Computed values

- Pd5SiSb [P4/mmm, no. 123]: DFT-r2SCAN L* (CIELAB colour) 78, colour parameter a* 4, color parameter b* 1, colour coordinate C* (CIELAB) 4